{"compound": "In(H2PO2)3", "space_group": "R-3", "method": "r2SCAN", "maximum phonon frequency ω_max at the Gamma point (no NAC) [cm^-1]": 2504, "frequency of the most intense Raman mode in the 700–1400 cm⁻¹ range [cm^-1]": 1077, "Raman scattering efficiency of the strongest peak in the 700–1400 cm⁻¹ range [10⁻⁹ per cm and steradian]": 61.0, "total Raman scattering efficiency in the 700–1400 cm⁻¹ range (excluding LO modes) [10⁻⁹ per cm and steradian]": 167.7, "peak area of the strongest Raman mode in the 700–1400 cm⁻¹ region normalized to the area of the entire spectrum [%]": 9}
{"compound": "tetragonal ZnS2", "space_group": "P-421m", "method": "r2SCAN+rVV10", "atomic volume [Å³ per atom]": 20.0}
{"compound": "triclinic CrBa2F6", "space_group": "P-1", "method": "r2SCAN+U", "density [g/cm³]": 5.27}
{"compound": "tetragonal ordered Cs0.5Na0.5Co2As2", "space_group": "I4mm", "method": "r2SCAN", "net magnetic moment μ [μB per atom]": 0.00}